Calculated properties

Zr2CoGe in P21/m, -1% biaxial strain in the (010) plane by r2SCAN -> density of states N(E) averaged over approximately E_F ± 0.2 eV 0.906 states/eV per atom, strain energy per atom 2.072 meV per atom, average in-plane stress (tensile positive) -1.826 GPa
MoAs2 (molybdenum diarsenide) in C2/m, No. 12, (110)-oriented surface, 12.1 Å thick film by TASK -> density of states N(E) averaged over approximately E_F ± 0.2 eV 0.514 states/eV per atom
TaRhIr2 in P4/mmm, No. 123, with the lattice vectors of TaRhNi2 by r2SCAN -> density of states N(E) averaged over approximately E_F ± 0.2 eV 0.314 states/eV per atom, average band velocity magnitude at E_F 7.277 10⁵ m/s
AlB2-type NbB2 in P6/mmm, +0.8% biaxial strain in the (10-10) plane by MS2 -> density of states N(E) averaged over approximately E_F ± 0.2 eV 0.351 states/eV per atom, average band velocity magnitude at E_F 8.308 10⁵ m/s, strain energy per atom 2.264 meV per atom, average in-plane stress (tensile positive) 5.069 GPa
CrNi4(110) surface in I4/m, No. 87, 11.7 Å thick film by HLE17 -> density of states N(E) averaged over approximately E_F ± 0.2 eV 1.403 states/eV per atom
Ni6InSb in P-6m2, No. 187, with the lattice vectors of Pd6InSb by MS2 -> density of states N(E) averaged over approximately E_F ± 0.2 eV 1.261 states/eV per atom
WP2 (tungsten diphosphide) in Cmc21, No. 36, ε_biax = +2% in the (100) plane by WC -> density of states N(E) averaged over approximately E_F ± 0.2 eV 0.179 states/eV per atom
NbW2 in Fd-3m, No. 227 by mBEEF -> density of states N(E) averaged over approximately E_F ± 0.2 eV 1.099 states/eV per atom
Fe3Al2Pb in P-3m1, No. 164 by r²SCAN+SOC -> density of states N(E) averaged over approximately E_F ± 0.2 eV 0.870 states/eV per atom, largest local magnetic moment (spin contribution) 2.091 Bohr magnetons, maximum on-site orbital magnetic moment (absolute value) 0.092 Bohr magnetons
NbAl in P21/m, No. 11 by r2SCAN -> density of states N(E) averaged over approximately E_F ± 0.2 eV 0.497 states/eV per atom, average band velocity magnitude at E_F 4.498 10⁵ m/s, isotropically averaged Drude plasma energy 4.459 eV, ⟨ρλ⟩ (orientational average) 13.57 10⁻¹⁶ Ω m²
Pd6NiAg in P4/mmm, No. 123, uniaxial strain ε = +0.5% along [001] by vdW-DF2 -> density of states N(E) averaged over approximately E_F ± 0.2 eV 1.450 states/eV per atom, spin polarisation of the electronic states near the Fermi level -38.64 %, largest local magnetic moment (spin contribution) 0.734 Bohr magnetons
U4Ir4TlIn in P4/m, +2.25% biaxial strain in the (001) plane, other dimensions held by PBEsol -> density of states N(E) averaged over approximately E_F ± 0.2 eV 2.274 states/eV per atom, spin polarisation of the electronic states near the Fermi level 49.00 %, largest local magnetic moment (spin contribution) 1.014 Bohr magnetons, strain energy per atom 21.38 meV per atom, average in-plane stress (tensile positive) 6.836 GPa